Simulation summary

1. Sr3CrSbO7 (I4mm): r²SCAN+U conventional cell volume (Z = 2) 322.3 Å³, volume per atom 13.43 Å³